Simulation summary

compound	symmetry	functional	magnetization M [Bohr magnetons per atom]
tetragonal Nb1 Pd2 Ti1	P4/mmm	r2SCAN	0.00
orthorhombic Ag2 Ga1 Mn1 Se4	Ama2	PBEsol	0.53